Hf4TeSe3 (space group Cc, No. 9), Cc order with 38% unlike pairs by DFT-HSE06 (remark: doubtful: it includes the strain energy of another functional's geometry) → energy relative to the C2 order -10.52 meV/atom